formula; symmetry; functional; remark; result
rhombohedral In2GaVO6; R3; r2SCAN+U; -; "highest phonon frequency 662 cm-1; mean phonon frequency 347 cm-1; Debye temperature of the mean phonon frequency 666 K; widest phonon gap 9 cm-1; zero point energy 64.6 meV/atom; isochoric specific heat at 298 K 0.434 J/(g K)"
cubic Sr2AuSb; Fm-3m; r2SCAN+rVV10; -; "highest phonon frequency 155 cm-1; highest longitudinal phonon frequency at gamma 146 cm-1; mean phonon frequency 83 cm-1; Debye temperature of the mean phonon frequency 160 K; widest phonon gap 8 cm-1; zero point energy 15.5 meV/atom"
monoclinic C7H7NO6Zn; C2/c; r2SCAN+rVV10; -; "highest phonon frequency 3425 cm-1; highest longitudinal phonon frequency at gamma 3425 cm-1; mean phonon frequency 999 cm-1; Debye temperature of the mean phonon frequency 1917 K; widest phonon gap 1499 cm-1; zero point energy 185.8 meV/atom"
orthorhombic Cu2RhF6; Pnnm; r²SCAN; may be too low, without LO-TO splitting; highest phonon frequency 503 cm-1
LiNd2HO3; Immm; r²SCAN; -; "highest phonon frequency 1468 cm-1; highest longitudinal phonon frequency at gamma 1468 cm-1; mean phonon frequency 417 cm-1; Debye temperature of the mean phonon frequency 800 K; widest phonon gap 369 cm-1; zero point energy 77.6 meV/atom"
rhombohedral RbLaO2; R-3m; r²SCAN; -; "highest phonon frequency 476 cm-1; highest longitudinal phonon frequency at gamma 474 cm-1; mean phonon frequency 201 cm-1; Debye temperature of the mean phonon frequency 385 K; widest phonon gap 0 cm-1; zero point energy 37.3 meV/atom"
Föppl-structure Li2O2; -; r²SCAN; -; "highest phonon frequency 835 cm-1; mean phonon frequency 403 cm-1; Debye temperature of the mean phonon frequency 774 K; widest phonon gap 102 cm-1; zero point energy 75.0 meV/atom; isochoric specific heat at 298 K 1.59 J/(g K)"
BaSb; P-6m2; r2SCAN+rVV10; -; "highest phonon frequency 144 cm-1; highest longitudinal phonon frequency at gamma 144 cm-1; mean phonon frequency 86 cm-1; Debye temperature of the mean phonon frequency 165 K; widest phonon gap 0 cm-1; zero point energy 16.0 meV/atom"
CsNdO2; P63/mmc; r²SCAN; -; "highest phonon frequency 473 cm-1; highest longitudinal phonon frequency at gamma 456 cm-1; mean phonon frequency 210 cm-1; Debye temperature of the mean phonon frequency 403 K; widest phonon gap 8 cm-1; zero point energy 39.1 meV/atom"
tetragonal HgCdS2; I-42d; r2SCAN+rVV10; -; "highest phonon frequency 297 cm-1; highest longitudinal phonon frequency at gamma 294 cm-1; mean phonon frequency 162 cm-1; Debye temperature of the mean phonon frequency 310 K; widest phonon gap 76 cm-1; zero point energy 30.1 meV/atom"
cubic ScZr6N8; Fm-3m; r²SCAN; -; "highest phonon frequency 605 cm-1; mean phonon frequency 356 cm-1; Debye temperature of the mean phonon frequency 683 K; widest phonon gap 51 cm-1; zero point energy 66.2 meV/atom; isochoric specific heat at 298 K 0.409 J/(g K)"
orthorhombic SrGaAs; Pnma; r2SCAN+rVV10; may be too low, without LO-TO splitting; highest phonon frequency 215 cm-1
NiPtO4; Cmmm; r2SCAN+U; may be too low, without LO-TO splitting; highest phonon frequency 739 cm-1
monoclinic Sr2Ni(BO3)2; C2/m; r2SCAN+U; -; "highest phonon frequency 1374 cm-1; highest longitudinal phonon frequency at gamma 1373 cm-1; mean phonon frequency 465 cm-1; Debye temperature of the mean phonon frequency 892 K; widest phonon gap 230 cm-1; zero point energy 86.5 meV/atom"
monoclinic CsVS2; C2/c; r2SCAN+rVV10; -; "highest phonon frequency 478 cm-1; highest longitudinal phonon frequency at gamma 478 cm-1; mean phonon frequency 204 cm-1; Debye temperature of the mean phonon frequency 392 K; widest phonon gap 51 cm-1; zero point energy 38.0 meV/atom"
monoclinic Cr2VS4; C2/m; r²SCAN; -; "highest phonon frequency 392 cm-1; highest longitudinal phonon frequency at gamma 392 cm-1; mean phonon frequency 253 cm-1; Debye temperature of the mean phonon frequency 485 K; zero point energy 47.0 meV/atom"
monoclinic CuHgInTe3; Cm; r2SCAN+rVV10; may be too low, without LO-TO splitting; highest phonon frequency 182 cm-1
pyrite-type MnTe2; -; r2SCAN+rVV10; may be too low, without LO-TO splitting; highest phonon frequency 174 cm-1
monoclinic SrCo4O8; C2/m; r2SCAN+U; -; "highest phonon frequency 681 cm-1; highest longitudinal phonon frequency at gamma 677 cm-1; mean phonon frequency 429 cm-1; Debye temperature of the mean phonon frequency 823 K; widest phonon gap 0 cm-1; zero point energy 79.8 meV/atom"
ZnAlAsSe; R3m; r²SCAN; -; "highest phonon frequency 393 cm-1; highest longitudinal phonon frequency at gamma 393 cm-1; mean phonon frequency 197 cm-1; Debye temperature of the mean phonon frequency 378 K; widest phonon gap 71 cm-1; zero point energy 36.6 meV/atom"
tetragonal Cu2GaBSe4; I-4; r²SCAN; -; "highest phonon frequency 561 cm-1; highest longitudinal phonon frequency at gamma 543 cm-1; mean phonon frequency 206 cm-1; Debye temperature of the mean phonon frequency 395 K; widest phonon gap 244 cm-1; zero point energy 38.3 meV/atom"
monoclinic MnBr2·2H2O; C2/m; r2SCAN+U+rVV10; -; highest phonon frequency 3662 cm-1
monoclinic Pb4(CO3)Cl6·H2O; P2_1/m; r2SCAN+rVV10; -; "highest phonon frequency 3589 cm-1; highest longitudinal phonon frequency at gamma 3589 cm-1"
rhombohedral AcSI; R-3m; r2SCAN+rVV10; -; "highest phonon frequency 283 cm-1; highest longitudinal phonon frequency at gamma 279 cm-1; mean phonon frequency 127 cm-1; Debye temperature of the mean phonon frequency 244 K; widest phonon gap 70 cm-1; zero point energy 23.6 meV/atom"